crystal, symmetry, system, theory, specific surface energy [J m⁻²]
YCdAsSe, #12, (011) face, r2SCAN+rVV10, 0.73